Computed values

α-diantimony tritelluride; DFT (PBE); cell volume V (hexagonal axes, 15 atoms): 516.3 Å³
Zr₈Tc [R3̄, no. 148]; r2SCAN meta-GGA; cell volume V (hexagonal axes, 27 atoms): 596.4 Å³; volume per atom: 22.09 Å³
Sc₃MgAl [Cmcm, no. 63]; r2SCAN meta-GGA; cell volume V (Z = 4): 436.4 Å³
CuHfF₆ [C2/m, no. 12]; r2SCAN meta-GGA; cell volume V: 250.2 Å³; number of formula units Z: 2
FeCo₄Ni₄ [I4/mmm, no. 139]; EAM (force field); cell volume V: 199.3 Å³; number of formula units Z: 2
LiCa₃OsO₆ [R3̄c, no. 167]; DFT-LDA; cell volume V (hexagonal axes, Z = 6): 751.1 Å³
LaFeGe₂O₇ [P2₁/c, no. 14]; r²SCAN+U; cell volume V (44 atoms): 570.7 Å³
ZrIr₆Ge₃Si₃ [P6̄m2, no. 187]; DFT (PBE); cell volume V (13 atoms): 203.2 Å³; volume per atom: 15.63 Å³
SnGe₃Se₃Te [Pm, no. 6]; rev-vdW-DF2; cell volume V: 207.4 Å³; number of formula units Z: 1
CsBaCl₃ [P4/mbm, no. 127]; MS1; cell volume V: 411.8 Å³; number of atoms in the cell: 10
LiNi₃O₄ [I4/mmm, no. 139]; r2SCAN meta-GGA; cell volume V (Z = 2): 137.3 Å³; volume per atom: 8.580 Å³
TaRu₃Al₂ [P4/mmm, no. 123]; DFT-LDA; cell volume V (Z = 1): 82.78 Å³
RuPt2NiAl4 [Cmmm]; DFT (PBEsol); cell volume V: 213.0 Å³; number of atoms in the cell: 16
Mn2CuIn3 [P4/mmm]; SOGGA; cell volume V (Z = 1): 97.85 Å³
Zr2TeSe [P21/m]; PET-OMat-S (machine-learned potential); cell volume V (8 atoms): 179.0 Å³
CrAlH₆ [R3̄, no. 148]; HSE03; cell volume V (hexagonal axes, 24 atoms): 204.1 Å³; volume per atom: 8.506 Å³